{"compound": "FePt2", "space_group": "Immm, no. 71", "method": "r2SCAN", "remark": "metallic, and in good metals electrons carry most of the heat", "B/G ratio": 3.24, "P-wave velocity VP [km s⁻¹]": 4.37, "vt [km s⁻¹]": 2.04, "Debye velocity [km s⁻¹]": 2.30, "TD [K]": 281, "glass limit of κ_lat [W/m-K]": 0.79}
{"compound": "Sr2Sc2Bi2S", "space_group": "I4/mmm", "method": "r2SCAN+rVV10", "remark": "metallic, and in good metals electrons carry most of the heat", "B/G ratio": 2.00, "P-wave velocity VP [km s⁻¹]": 3.78, "vt [km s⁻¹]": 2.07, "Debye velocity [km s⁻¹]": 2.31, "TD [K]": 223, "glass limit of κ_lat [W/m-K]": 0.46}